According to r2SCAN+U+rVV10, K2FeBr4 [I-42m] has a crystal density of 2.36 g/cm³ and a formation energy with respect to competing phases of 145 meV atom⁻¹. At the r²SCAN level, rhombohedral Ce₂Ru₉Zn₈ [R3̄m] shows a crystal density of 9.26 g/cm³, an E_coh per atom of 4.11 eV atom⁻¹ and a Fermi-level density of states of 0.82 per eV per atom. According to GGA-PBE, Mn2Fe4Co3Sn [R3m] has a crystal density of 8.43 g/cm³, a formation energy with respect to competing phases of 62 meV atom⁻¹, an E_coh per atom of 4.56 eV atom⁻¹ and a Fermi-level density of states of 0.69 per eV per atom. At the GGA-PBEsol level, UON [R-3m] shows a crystal density of 12.12 g/cm³ and a Fermi-level density of states of 1.07 per eV per atom. According to r2SCAN+D4, monoclinic C₂H₅SCl [P2₁] has a crystal density of 1.52 g/cm³ and a formation energy with respect to competing phases of 93 meV atom⁻¹. According to r2SCAN+rVV10, tetragonal MgInAlTe₄ [I4̄] has a crystal density of 4.79 g/cm³, a formation energy with respect to competing phases of -2 meV atom⁻¹ and an E_coh per atom of 3.25 eV atom⁻¹. According to r2SCAN+rVV10, LiPrBr2 [P63/mmc] has a crystal density of 5.30 g/cm³, a formation energy with respect to competing phases of 48 meV atom⁻¹ and a Fermi-level density of states of 0.14 per eV per atom. At the r2SCAN+rVV10 level, orthorhombic ScPSe [Pnma] shows a crystal density of 4.71 g/cm³, a formation energy with respect to competing phases of 32 meV atom⁻¹, an E_coh per atom of 4.93 eV atom⁻¹ and a Fermi-level density of states of 0.02 per eV per atom. According to r2SCAN+rVV10, tetragonal KCd₂AlS₄ [I4̄2m] has a crystal density of 3.66 g/cm³ and an E_coh per atom of 3.55 eV atom⁻¹. At the r²SCAN level, Ir3Zn [P63/mmc] shows a crystal density of 18.92 g/cm³, an E_coh per atom of 5.64 eV atom⁻¹ and a Fermi-level density of states of 1.354 per eV per atom. At the r²SCAN level, tetragonal Fe₂PdGe [P4/mmm] shows a crystal density of 8.97 g/cm³, a formation energy with respect to competing phases of 142 meV atom⁻¹, an E_coh per atom of 4.42 eV atom⁻¹ and a Fermi-level density of states of 0.57 per eV per atom. According to GGA-PBE, orthorhombic K₂TiS₃ [Cmc2₁] has a crystal density of 2.25 g/cm³ and an E_coh per atom of 4.09 eV atom⁻¹. According to r²SCAN, hexagonal YbZnSi [P6₃/mmc] has a crystal density of 7.59 g/cm³, a formation energy with respect to competing phases of -37 meV atom⁻¹, an E_coh per atom of 3.31 eV atom⁻¹ and a Fermi-level density of states of 0.53 per eV per atom. At the r²SCAN level, hexagonal Ti₄Co₃Ni₉ [P6₃/mmc] shows a crystal density of 8.11 g/cm³, a formation energy with respect to competing phases of 31 meV atom⁻¹, an E_coh per atom of 5.04 eV atom⁻¹ and a Fermi-level density of states of 0.44 per eV per atom. At the r2SCAN+U level, high-temperature trivanadium pentoxide [C2/c] shows a crystal density of 4.72 g/cm³ and a Fermi-level density of states of 0.12 per eV per atom. In the lab, V3O5 (P2/c) shows a density of 4.73 g/cm³. At the r²SCAN level, orthorhombic nickel monosilicide [Pnma] shows a crystal density of 6.06 g/cm³, an E_coh per atom of 5.14 eV atom⁻¹ and a Fermi-level density of states of 0.25 per eV per atom. In the lab, it shows a density of 5.93 g/cm³. At the r²SCAN level, MgTiV2N4 [P-3m1] shows a crystal density of 5.31 g/cm³, an E_coh per atom of 5.75 eV atom⁻¹ and a Fermi-level density of states of 0.18 per eV per atom. At the GGA-PBEsol level, MgZnSe2 [P3m1] shows a crystal density of 4.234 g/cm³, an average nearest-neighbour interatomic distance of 2.476 angstrom, a lattice constant a of 4.087 angstrom, a c-axis length of 6.713 angstrom and an average nearest-neighbor distance at the 4-coordinate Se site of 2.508 angstrom. At the r²SCAN level, tetragonal LuCoIn₅ [P4/mmm] shows a crystal density of 8.92 g/cm³, a formation energy with respect to competing phases of 2 meV atom⁻¹, an E_coh per atom of 3.25 eV atom⁻¹ and a Fermi-level density of states of 0.34 per eV per atom. According to GGA-PBE, tetragonal AgYTe₂ [P4̄2₁m] has a crystal density of 6.26 g/cm³, a formation energy with respect to competing phases of -7 meV atom⁻¹ and an E_coh per atom of 3.82 eV atom⁻¹. As measured, it has a density of 6.45 g/cm³ (tetragonal, AgGdTe2 type, X-ray). According to r²SCAN, Lu(OH)3 [Cc] has a crystal density of 5.66 g/cm³, a formation energy with respect to competing phases of 19 meV atom⁻¹ and an E_coh per atom of 4.89 eV atom⁻¹. According to GGA-PBEsol, rock-salt silicon carbide [Fm3̄m] has a crystal density of 4.053 g/cm³, an average nearest-neighbour interatomic distance of 2.018 angstrom, a lattice constant a of 4.035 angstrom and a shortest interatomic distance involving Si of 2.018 angstrom. Measurements on SiC (phase not stated) find a density of 3.2 g/cm³ (fiber). According to GGA-PBEsol, monoclinic MgCd₃Te₄ [Cm] has a crystal density of 5.318 g/cm³, an average nearest-neighbour interatomic distance of 2.800 angstrom, a lattice constant a of 16.96 angstrom, a length of lattice vector b of 4.584 angstrom, a c-axis length of 7.920 angstrom and a conventional unit-cell parameter β of 117.8 degrees. At the r²SCAN level, tetragonal RhTl₂ [I4/mcm] shows a crystal density of 13.13 g/cm³, a formation energy with respect to competing phases of -22 meV atom⁻¹, an E_coh per atom of 3.23 eV atom⁻¹ and a Fermi-level density of states of 0.51 per eV per atom.